DFT results

hexagonal ZrNi2Zn (P6_3/mmc, hexagonal) / r2SCAN meta-GGA / phonon-limited resistivity at 300 K along the best direction in r2SCAN: 19.65 μΩ cm / ratio of the highest to the lowest resistivity by direction in r2SCAN: 1.06 / phonon-limited resistivity at 77 K by Ziman's formula in r2SCAN: 3.16 μΩ cm / rise of the phonon-limited resistivity with temperature at 300 K in r2SCAN: 0.362 % per K / Drude lifetime of the electrons at 300 K in r2SCAN: 11.9 fs / plasma energy in r2SCAN: 4.50 eV
aluminum-doped 4H-SiC with a doping concentration of 10^19.6 cm⁻³, annealed at 1200 °C after growth at 1800 °C, an anion share of 1 and a hydrogen pressure of 10^−1 bar / HSE06 with charged-cell correction (remark: hydrogen from H2 or its compound with the anion, whichever gives it the lower chemical potential) / acceptor level: 0.213 eV